Q: What does HSE06 hybrid DFT give for Co$_3$Sb$_4$O$_6$F$_6$ (space group R3, no. 146)?
A: The max abs(m) in Co atomic spheres is 2.64 Bohr magnetons.

Task: estimate the HSE06 hybrid DFT result for Hg$_3$CrSe$_2$F$_6$ (space group P-3m1, no. 164).
Answer: max abs(m) in Cr atomic spheres 1.64 Bohr magnetons

Q: What does HSE06 hybrid DFT give for Zn$_2$NiSbO$_6$ (space group P2$_1$/m, no. 11)?
A: The max abs(m) in Ni atomic spheres is 1.00 Bohr magnetons.

Q: What does HSE06 hybrid DFT give for TlAg$_2$PbF$_8$ (space group P2/m, no. 10)?
A: The max abs(m) in Ag atomic spheres is 0.34 Bohr magnetons.

Q: What does HSE06 hybrid DFT give for Pd$_2$VSe$_3$ (space group P2$_1$/m, no. 11)?
A: The max abs(m) in V atomic spheres is 1.07 Bohr magnetons, the max abs(m) in Pd atomic spheres is 0.33 Bohr magnetons and the max abs(m) in Se atomic spheres is 0.20 Bohr magnetons.

Q: What does HSE06 hybrid DFT give for Cs$_4$U$_3$Si$_4$O$_{17}$ (space group Cm, no. 8)?
A: The max abs(m) in U atomic spheres is 1.67 Bohr magnetons.

Task: estimate the HSE06 hybrid DFT result for MnTaO$_3$F (space group P-1, no. 2).
Answer: max abs(m) in Mn atomic spheres 4.11 Bohr magnetons

Q: What does HSE06 hybrid DFT give for BaDy2CuO5 (space group Pnma) (remark: 4f moments left out)?
A: The max abs(m) in Cu atomic spheres is 0.71 Bohr magnetons.

Task: estimate the HSE06 hybrid DFT result for Li$_2$FeF$_4$ (space group P2$_1$/c, no. 14).
Answer: max abs(m) in Fe atomic spheres 3.46 Bohr magnetons

Q: What does HSE06 hybrid DFT give for YTi$_2$O$_5$ (space group Pmmn, no. 59)?
A: The max abs(m) in Ti atomic spheres is 0.46 Bohr magnetons.

Task: estimate the HSE06 hybrid DFT result for CuHfTiS$_4$ (space group Imma, no. 74).
Answer: max abs(m) in Ti atomic spheres 0.76 Bohr magnetons

Q: What does HSE06 hybrid DFT give for orthoferrite YbFeO3 (space group Pnma)?
A: The max abs(m) in Fe atomic spheres is 3.98 Bohr magnetons and the max abs(m) in Yb atomic spheres is 0.99 Bohr magnetons.

Q: What does HSE06 hybrid DFT give for C10H12Cl2CuO6 (space group C2/c)?
A: The max abs(m) in Cu atomic spheres is 0.80 Bohr magnetons.

Q: What does HSE06 hybrid DFT give for Rb$_3$NaCu$_2$Cl$_8$ (space group C2/m, no. 12)?
A: The max abs(m) in Cu atomic spheres is 0.69 Bohr magnetons.

Q: What does HSE06 hybrid DFT give for TlCoIrCl6 (space group C2)?
A: The max abs(m) in Co atomic spheres is 2.68 Bohr magnetons.

Q: What does HSE06 hybrid DFT give for NiTi$_2$O$_5$ (space group C2/c, no. 15)?
A: The max abs(m) in Ni atomic spheres is 1.71 Bohr magnetons.

Task: estimate the HSE06 hybrid DFT result for NaYNiWO$_6$ (space group P2$_1$, no. 4).
Answer: max abs(m) in Ni atomic spheres 1.72 Bohr magnetons

Q: What does HSE06 hybrid DFT give for Li$_4$AgCu$_3$F$_{12}$ (space group Im-3, no. 204)?
A: The max abs(m) in Cu atomic spheres is 0.67 Bohr magnetons and the max abs(m) in Ag atomic spheres is 0.18 Bohr magnetons.